DFT results

Rb2TaSBr5 [No. 107] | r²SCAN + spin-orbit coupling | valence-band spin splitting: 0.00 meV | SOC-induced conduction-band spin splitting: 0.00 meV
CaH2Cl6 [No. 15] | r²SCAN + spin-orbit coupling | valence-band spin splitting: 0.00 meV | VB spin-splitting coefficient α: 0.00 eV Å | SOC-induced conduction-band spin splitting: 0.00 meV | spin-splitting coefficient α for conduction electrons: 0.00 eV Å
cubic RbClO4 [F-43m] | r²SCAN + spin-orbit coupling | valence-band spin splitting: 0.00 meV | SOC-induced conduction-band spin splitting: 0.00 meV
Cu3TeS3F [R3m] | r²SCAN + spin-orbit coupling | valence-band spin splitting: 0.00 meV | VB spin-splitting coefficient α: 0.11 eV Å | SOC-induced conduction-band spin splitting: 4 meV | spin-splitting coefficient α for conduction electrons: 0.34 eV Å
CsAuBr2F [No. 139] | r²SCAN + spin-orbit coupling | valence-band spin splitting: 0.00 meV | VB spin-splitting coefficient α: 0.00 eV Å | SOC-induced conduction-band spin splitting: 0.00 meV | spin-splitting coefficient α for conduction electrons: 0.00 eV Å
C26H34Br2N2 [No. 2] | r²SCAN + spin-orbit coupling | valence-band spin splitting: 0.00 meV | VB spin-splitting coefficient α: 0.00 eV Å | SOC-induced conduction-band spin splitting: 0.00 meV | spin-splitting coefficient α for conduction electrons: 0.00 eV Å
NaSbP2S6 [P21] | r²SCAN + spin-orbit coupling | valence-band spin splitting: 11 meV | VB spin-splitting coefficient α: 0.10 eV Å | SOC-induced conduction-band spin splitting: 150 meV | spin-splitting coefficient α for conduction electrons: 0.68 eV Å
ThZrN2Te [No. 11] | r²SCAN + spin-orbit coupling | valence-band spin splitting: 0.00 meV | VB spin-splitting coefficient α: 0.00 eV Å | SOC-induced conduction-band spin splitting: 0.00 meV | spin-splitting coefficient α for conduction electrons: 0.00 eV Å
Rb3BO3 [No. 14] | r²SCAN + spin-orbit coupling | valence-band spin splitting: 0.00 meV | VB spin-splitting coefficient α: 0.00 eV Å | SOC-induced conduction-band spin splitting: 0.00 meV | spin-splitting coefficient α for conduction electrons: 0.00 eV Å
Fr2HgF4 [No. 139] | r²SCAN + spin-orbit coupling | valence-band spin splitting: 0.00 meV | VB spin-splitting coefficient α: 0.00 eV Å | SOC-induced conduction-band spin splitting: 0.00 meV | spin-splitting coefficient α for conduction electrons: 0.00 eV Å
C22H24N2O6S [No. 1] | r²SCAN + spin-orbit coupling | valence-band spin splitting: 1 meV | SOC-induced conduction-band spin splitting: 0.00 meV
Rb2ThS3 [No. 12] | r²SCAN + spin-orbit coupling | valence-band spin splitting: 0.00 meV | VB spin-splitting coefficient α: 0.00 eV Å | SOC-induced conduction-band spin splitting: 0.00 meV | spin-splitting coefficient α for conduction electrons: 0.00 eV Å